r2SCAN meta-GGA predicts that monoclinic Cs3RbCd2Sn2 (Pm, no. 6) has an electric field gradient V_zz at Rb of -1.80 ×10²¹ V/m², a Rb-site field-gradient asymmetry parameter of 0.51, a magnitude of C_Q(Rb) of 5.82 MHz, a highest nuclear quadrupole resonance frequency of rubidium of 3.03 MHz, an electric field gradient V_zz at Cd of -24.9 ×10²¹ V/m² and a Cd-site field-gradient asymmetry parameter of 0.28.
r2SCAN meta-GGA gives Re25Co3B12 (Pm) a maximum atomic magnetic moment μ_max of 1.26 μB, a magnetisation μ_0M of 0.00 T, a magnitude of the spin polarisation of the Fermi-level density of states of 0.00 % and an energy of the lowest non-ferromagnetic order relative to the ferromagnetic state of -7 meV per magnetic atom.
r2SCAN meta-GGA gives monoclinic KCdB3O6 (C2/c, no. 15) an electron effective mass at 6° from the c axis of 0.49 m_e, an effective mass of electrons at an angle of 6° to the normal of the (100) plane of 0.67 m_e and a m_e*[010] of 0.70 m_e.
evGW0@PBEsol gives Ba2AlTaO6 (Fm-3m) (at 15 GPa) a calculated minimum vertical band gap of 5.656 eV.